r2SCAN predicts that Ni₂FeBa₂N₂ (Cmce, no. 64) has a nearest neighbours (Ni–N) of 1.79 Å, a nearest neighbours (Fe–N) of 1.87 Å and a nearest neighbours (Ba–N) of 2.87 Å.